[r2SCAN+SOC] HgZn2Te3 (Cc) (remark: The undoped crystal's own electrons and holes change the coefficient by 10 μV/K or more up to 10¹⁸ per cm³ at 900 K, and the second set's often at heavier doping and lower temperature too. Those values hang on the gap, and on giving electrons and holes the same relaxation time. r2SCAN usually makes a gap too narrow. HSE06 gives these bands a gap of 1.14 eV): ni(600 K) = 6.2e+15 cm⁻³, ni(900 K) = 1.4e+17 cm⁻³
[DFT-r2SCAN] InGa2Sb3 (C2221): theoretical electronic band gap = 0.2 eV
[HSE03] SnO2 (P1): theoretical electronic band gap = 3.7 eV; vs expt.: SnO2 (phase not stated): band gap 3.6 eV (macroscopic bulk)
[DFT-r2SCAN] YTiTaIr2 (I-4m2): interband imaginary permittivity ε″ at 3 eV = 12, interband imaginary permittivity ε″ at 5 eV = 15
[DFT-r2SCAN] PaOs3B (Pm-3m): ΔEf = -0.4 eV atom⁻¹
[DFT-r2SCAN] CaCoZnGa2 (P4/mmm): volume-normalized absorption cross section of a small nanosphere in water (400–700 nm) = 10 μm²/μm³, volume-normalized absorption cross section of a small nanosphere in water (700–1350 nm) = 4.5 μm²/μm³
[DFT-r2SCAN] LaPd2Sb2 (P4/nmm): colour parameter L* = 75, CIELAB a* = -2, CIELAB b* = 3, chroma C* = 4
[r2SCAN+rVV10] Li2RuBr6 (P-31m): electron occupation of the 4d subshell per ruthenium atom = 6.5, occupied Ru 4d band center relative to the valence band maximum = -3.23 eV, electron occupation of the 4p subshell per bromine atom = 5.4, occupied Br 4p band center relative to the valence band maximum = -2.46 eV
[DFT-r2SCAN] YRh2B2C (I4/mmm): average volume per atom = 12 Å^3/atom
[SevenNet-0 (machine-learned potential)] Ba3IrO7 (P4/mbm): ΔEf = -1.8 eV atom⁻¹
[derived from AMSET without the carriers' screening of phonons (r2SCAN's bands fitted to HSE06's, with spin-orbit coupling), and from the phonons' Boltzmann equation (r2SCAN)] Cu2InAlSe3S (P1): peak p-type ZT at 600 K with the lattice thermal conductivity scaled from 300 K = 0.422
[DFT-HSE06] AlN, Ge_{Al}-N_{i}: total magnetic moment in charge state +2 = 2 Bohr magnetons, total magnetic moment in charge state +1 = 1 Bohr magnetons, total magnetic moment in charge state 0 = 0 Bohr magnetons, total magnetic moment in charge state -2 = 0 Bohr magnetons
[WC] Y2Pt2In (P4/mbm), (100) slab, 15.4 Å film: vacuum work function = 2.8 eV
[DFT-HSE06] Cd4BeTe5 (I-4), (110) slab, terminated by a half layer of Te over Cd, from the bulk band edges: valence band maximum below the vacuum level = 6.1 eV
[PET-OMat-S (machine-learned potential)] MgPb2SSe2 (P3m1): C44 = 34.57 GPa, ν (Hill average) = 0.282, longitudinal sound velocity vl (polycrystalline) = 3.522 km s⁻¹, transverse acoustic velocity vT in polycrystalline form = 1.939 km s⁻¹, θD from the mean sound velocity = 217.7 K
[DFT-r2SCAN] MgBeGeO4 (I-4): absolute value of eQV_zz/h at the beryllium nucleus = 0.032 MHz, highest Be NQR frequency = 0.016 MHz, electric field gradient (EFG) Vzz at germanium nuclei = 4.67 ×10²¹ V/m², quadrupole asymmetry parameter for germanium = 0.00, absolute value of eQV_zz/h at the germanium nucleus = 22.1 MHz, highest Ge NQR frequency = 3.69 MHz